First-principles data

| Compound | Symmetry | System | Method | Remark | Result |
|---|---|---|---|---|---|
| L12 ScAl3 | Pm-3m, cubic | - | r2SCAN | - | DOS within ~0.4 eV of E_F 0.306 states/eV per atom |
| Li3Ti3Ta5Ir8Si8 (111) surface | Pmm2, orthorhombic | - | r2SCAN | may be polar | γ_surf 2.3 J m⁻² |
| Ca2ZnPuO6 | P21/c, monoclinic | - | r2SCAN+U | - | electric field gradient V_zz at Ca -2.30 ×10²¹ V/m²; EFG asymmetry parameter η at the Ca site 0.55; absolute value of the nuclear quadrupole coupling constant of calcium 2.27 MHz; highest Ca NQR frequency 0.471 MHz; electric field gradient V_zz at Zn 3.93 ×10²¹ V/m²; EFG asymmetry parameter η at the Zn site 0.14 |
| PbIBr | Pnma, orthorhombic | substitutional selenium impurity at the bromine site, defect formation energy minimized over growth conditions | r2SCAN+rVV10 with HSE06 band edges | - | E_form at the VBM (q = +3) -0.74 eV; E_form at the VBM (q = +2) 0.02 eV; E_form at the VBM (q = +1) 0.49 eV; E_form at the VBM (q = -1) 2.20 eV |